Simulation summary

With MACE-MPA-0+D3(BJ) (machine-learned potential), we obtain for Ag₂Ba₂O₂Se in Immm a volume of the unit cell (Z = 2) of 303.0 Å³.
With r2SCAN meta-GGA, we obtain for Ac₂O₆Pu in P3̄m1 a volume of the unit cell (9 atoms) of 139.3 Å³.
Calculations on CdO in Fm3̄m with r2SCAN+D3(BJ) yield a volume of the unit cell of 104.2 Å³, a number of formula units Z of 4 and a volume per atom of 13.03 Å³.
Calculations on Al₂O₄RbTl in Pmn2₁ with r2SCAN meta-GGA yield a volume of the unit cell (16 atoms) of 248.8 Å³.
Calculations on ErK₃O₈V₂ in P3̄m1 with PET-OMat-S (machine-learned potential) yield a volume of the unit cell of 237.7 Å³ and a number of formula units Z of 1.
With DFT (PBE), we obtain for HfZrTa2Nb2N6 in Cm a volume of the unit cell (24 atoms) of 266.3 Å³.
Calculations on Fe5Sn in P-3m1 with r2SCAN meta-GGA yield a volume of the unit cell of 78.84 Å³, a number of atoms in the cell of 6 and a volume per atom of 13.14 Å³.
With PET-OMAD-S (machine-learned potential), we obtain for Ge₄Pb₂SiSn in I4̄ a volume of the unit cell of 446.1 Å³ and a number of atoms in the cell of 16.
With DFT (PBE), we obtain for Al₄As₂PSb in Cm a volume of the unit cell of 391.5 Å³ and a number of atoms in the cell of 16.
With DFT (PBE), we obtain for ordered Ta₀.₂₅Nb₀.₇₅P in C2 a volume of the unit cell (16 atoms) of 256.4 Å³.
With r2SCAN meta-GGA, we obtain for Ba3BiSnO4 in P-1 a volume of the unit cell of 832.0 Å³, a number of atoms in the cell of 36 and a volume per atom of 23.11 Å³.
With PET-MAD-S 1.6+D3(BJ) (machine-learned potential), we obtain for Al₃P₂Sb in I4̄m2 a volume of the unit cell (12 atoms) of 274.9 Å³ and a volume per atom of 22.91 Å³.